Calculations on C16H16N4OS (space group P-1) with r2SCAN+rVV10 yield an occupation n_2p per N atom of 3.5, a nitrogen 2p band centre (filled states only, valence band top at zero) of -5.01 eV, an occupation n_3p per S atom of 4.4 and a sulfur 3p band centre (filled states only, valence band top at zero) of -1.19 eV.
With r2SCAN meta-GGA, we obtain for LiAcSi (space group P63/mmc) an occupation n_6d per Ac atom of 2.1, an occupied Ac 6d band centre relative to E_F of -2.05 eV, an occupation n_5f per Ac atom of 0.3, an occupied Ac 5f band centre relative to E_F of -2.02 eV, an occupation n_3p per Si atom of 3.4 and an occupied Si 3p band centre relative to E_F of -1.32 eV.
With r2SCAN meta-GGA, we obtain for PaGeO4F (space group C2/m) an average volume per atom of 15 Å³ per atom.
With r2SCAN+rVV10, we obtain for NaSnSb (space group P63mc) a reflectance at 450 nm of 51 %, a reflectance at 550 nm of 47 %, a reflectance at 633 nm of 45 % and a reflectance at 650 nm of 45 %.
Calculations on H in an interstitial position (H_i) in KLi4NbO5 (space group P-1) with r2SCAN with HSE06 band edges (remark: further charges may be stable) yield an E_ZPL (hole capture, initial charge -1) of 3.48 eV, a Franck–Condon shift for hole capture at charge -1 of 2.27 eV, an average phonon energy ⟨ħω⟩ for hole trapping at a defect of charge -1 of 40 meV, a lower bound on the HR factor for hole capture at charge -1 of 57.3, a classical hole capture barrier (q = -1) of 0.16 eV and an emission peak energy for radiative hole capture in charge state -1 of 1.22 eV.
Calculations on Sr3Cu2P4 (space group C2/m) with r2SCAN meta-GGA yield an average volume per atom of 22 Å³ per atom.
With r2SCAN+rVV10, we obtain for C15H11F2NO (space group P-1) an n-type DOS effective mass of 5.2 m₀, an effective density of states for electrons at T = 300 K of 3e+20 per cm³, a ΔE to next CB of 0.16 eV, a hole effective mass of 13 m₀, a m*_DOS,h of 10 m₀ and a 300 K effective density of valence-band states N_V of 8.5e+20 per cm³.
Calculations on A15 Cr3Ge (-4.5% biaxial strain in the (111) plane) with CHGNet 0.3.0 (machine-learned potential) yield an average volume per atom of 12 Å³ per atom.